Computed values

When hexagonal ZnSrOS (space group P6<sub>3</sub>mc, #186) is calculated with DFT (r2SCAN), the dominant Raman mode frequency is 80 1/cm, the area fraction of the most intense Raman line in per cent is 29, the scattering efficiency per unit path length and solid angle of the strongest Raman peak is 75 ×10⁻⁹ per cm per sr, the Raman scattering efficiency integrated over the whole spectrum is 260 ×10⁻⁹ per cm per sr and the average electronic dielectric constant is 4.39.
We ran r2SCAN+U on Mg2CoV2O8 (space group Cmce) (at 600 K) and found that its lattice thermal conductivity along the a axis is 4.3 W/m·K, its b-axis lattice thermal conductivity is 3.7 W/m·K and its phonon thermal conductivity parallel to c is 4.2 W/m·K.
We ran DFT (r2SCAN) on HfZrGa (space group Fmmm) and found that its abs(C<sub>Q</sub>) for Zr is 45.2 MHz, its highest NQR transition frequency for Zr is 13.5 MHz, its EFG V<sub>zz</sub> (Ga) is 7.44 ×10²¹ V/m², its (V<sub>xx</sub> − V<sub>yy</sub>)/V<sub>zz</sub> at the Ga site is 0.25, its abs(C<sub>Q</sub>) for Ga is 30.7 MHz and its highest NQR transition frequency for Ga is 15.5 MHz.
We ran DFT-PBEsol on triclinic Au<sub>2</sub>SbAsS<sub>4</sub> (space group P1, #1) ((010) plane strained biaxially by -3%, remaining dimensions unchanged) (remark: doubtful) and found that its average ε<sub>∞</sub> is 11.97 and its directionally averaged long-wavelength refractive index is 3.459.
When W3Mo (space group Fm-3m) is calculated with r2SCAN, from the Fermi surface, the directionally averaged Drude plasma energy is 7.18 eV.
When NaAuF6 (space group R-3m) (at 1.5 GPa) is calculated with AM05 (remark: without LO-TO splitting), the ω<sub>max</sub>(Γ) is 604 1/cm.
We ran DFT (r2SCAN) on Ni5Mn2Sb (space group I4/mmm) and found that its formation energy from the elements is -0.18 eV per atom.
We ran DFT (r2SCAN) on rhombohedral Y<sub>4</sub>Ge<sub>3</sub>S<sub>12</sub> (space group R3c, #161) and found that its first-neighbor distance r(Ge–S) is 2.20 Å and its first-neighbor distance r(Y–S) is 2.75 Å.
When rhombohedral IrLaBa<sub>3</sub>O<sub>6</sub> (space group R-3c, #167) is calculated with DFT (r2SCAN), the averaged Ba self-IFC is 102 N/m, the averaged La self-IFC is 231 N/m, the averaged Ir self-IFC is 442 N/m and the averaged O self-IFC is 126 N/m.
When a Cd-on-S antisite defect (CdS) in tetragonal ordered Mg<sub>0.8</sub>Cd<sub>0.2</sub>S (space group I-4m2, #119) (Wyckoff 4f, x = 0, y = 0.5, z = 0.05) is calculated with r2SCAN with HSE06 band edges, the zero-phonon line for hole capture in charge state +1 is 2.20 eV, the relaxation energy for hole capture in charge state +1 is 0.74 eV, the emission peak energy for radiative hole capture in charge state +1 is 1.46 eV and the emission FWHM at room temperature for hole capture in charge state +1 is 0.48 eV.
When trigonal Mn<sub>2</sub>NiO<sub>6</sub> (space group P-31m, #162) is calculated with r2SCAN+U+rVV10, the energy above the convex hull is 148 meV per atom and the crystal density is 4.77 g/cc.
When tetragonal Sn<sub>3</sub>ZnAg<sub>12</sub> (space group P4/mmm, #123) is calculated with DFT (r2SCAN), the interband part of Im ε(ω) at a photon energy of 3 eV is 8.5 and the interband part of Im ε(ω) at a photon energy of 5 eV is 4.2.